DFT results

With r²SCAN, we obtain for CoCu10Ru (space group Cm) (Cm order) a DOS within ~0.4 eV of EF of 0.529 states/eV per atom, a degree of spin polarisation around EF of -18.85 % and a maximum local spin moment of 1.916 μ_B.
Measurements on FeSi (P213) find a density of 6.1 g/cm³ (300 K). With r²SCAN, we obtain for iron monosilicide (space group Pm-3m) a D_calc of 6.87 g/cm³, an E_hull (compound itself excluded from the hull) of 7 meV atom⁻¹, a cohesive energy of 4.94 eV atom⁻¹ and a total DOS at the Fermi energy of 0.13 per eV per atom.
Calculations on Au5CuIn2 (space group Pbam) with r²SCAN yield a Cu 3d orbital occupancy per atom of 9.8, a centre of gravity of the occupied Cu 3d states with respect to the Fermi energy of -2.55 eV, an Au 5d orbital occupancy per atom of 9.7, a centre of gravity of the occupied Au 5d states with respect to the Fermi energy of -4.90 eV, an In 5s orbital occupancy per atom of 1.3 and a centre of gravity of the occupied In 5s states with respect to the Fermi energy of -6.34 eV.
Calculations on Cs3As2Cl9 (space group P-3m1) with r²SCAN+rVV10 yield an EFG tensor eigenvalue Vzz for As of -4.43 ×10²¹ V/m², an EFG asymmetry parameter η at the As site of 0.00, a magnitude of the As quadrupole coupling constant of 33.3 MHz and a maximum arsenic nuclear quadrupole resonance (NQR) frequency of 16.7 MHz.